1. Zr2BrCl3 [P-6m2]: r2SCAN+rVV10 cell volume 267.7 Å³, number of formula units Z 2
2. SnGeS2Se2 [Pm]: PBE+D3(BJ) cell volume (6 atoms) 134.4 Å³
3. o-P2O5: PBEsol cell volume 729.8 Å³, number of atoms in the cell 56
4. Nb4Mo3Pt [Pmmm]: MACE-MPA-0 (machine-learned potential) cell volume (Z = 1) 135.1 Å³
5. AcSnSe3 [P21/c]: r2SCAN+rVV10 cell volume 602.0 Å³, number of atoms in the cell 20
6. LiCu2F6 [P321]: SevenNet-l3i5 (machine-learned potential) cell volume 97.51 Å³, number of formula units Z 1, volume per atom 10.83 Å³
7. Rb4OF2 [I4/mmm]: r2SCAN cell volume (Z = 2) 320.9 Å³
8. Mg2Zn3CdO6 [Cm]: PBE+D3 cell volume 308.3 Å³, number of atoms in the cell 24
9. PdZn2 [Fm-3m]: r2SCAN-L cell volume (Z = 4) 209.3 Å³
10. alpha-Al2O3: AM05 cell volume (hexagonal axes, 30 atoms) 257.4 Å³
11. Cu2CdSiTeS3 [Cm]: HSE06 cell volume 343.0 Å³, number of formula units Z 2
12. CaSn3I8 [R-3m]: r2SCAN+rVV10 cell volume (hexagonal axes) 1461 Å³, number of formula units Z 3
13. Ga5Al2P2As5 [R3m]: GFN1-xTB (tight binding) cell volume (hexagonal axes, 42 atoms) 962.7 Å³, volume per atom 22.92 Å³
14. CaMgAu2 [P4/mmm]: PBEsol cell volume 80.39 Å³, number of atoms in the cell 4, volume per atom 20.10 Å³
15. K3AuSe2 [R-3c]: r2SCAN+rVV10 cell volume (hexagonal axes, Z = 6) 1223 Å³
16. WMo3N4 [P-3m1]: LDA cell volume 77.28 Å³, number of formula units Z 1, volume per atom 9.661 Å³
17. wurtzite AlN: SevenNet-0 (machine-learned potential) cell volume 42.48 Å³, number of formula units Z 2
18. CuPt-ordered In2PAs: MACE-MPA-0 (machine-learned potential) cell volume (hexagonal axes) 337.1 Å³, number of formula units Z 3, volume per atom 28.09 Å³
19. Sr2BiI [R-3m]: PET-OMAD-S (machine-learned potential) cell volume (hexagonal axes) 471.2 Å³, number of atoms in the cell 12
20. Co5Ni2Ga [Amm2]: r2SCAN cell volume 175.5 Å³, number of formula units Z 2, volume per atom 10.97 Å³
21. TiMo2 [P21/m]: PET-OMat-S (machine-learned potential) cell volume 95.67 Å³, number of formula units Z 2, volume per atom 15.95 Å³
22. NaBi2 [Fd-3m]: PBEsol cell volume 803.5 Å³, number of atoms in the cell 24, volume per atom 33.48 Å³
23. LiLa4RhO8 [Cmmm]: r2SCAN cell volume 410.5 Å³, number of formula units Z 2
24. EuSbO4 [P2/c]: r2SCAN cell volume (Z = 2) 159.1 Å³